Simulation summary

trigonal TiTaN (P3m1) | r2SCAN | ΔE_hull: 42 meV/atom | E_coh: 7.08 eV atom⁻¹ | DOS at E_F: 0.26 per eV per atom | band-structure Sommerfeld coefficient γ_band: 1.80 mJ/(mol K²) | ρ_calc: 10.52 g/cm³ | ΔH_f (incl. SOC): -1.267 eV atom⁻¹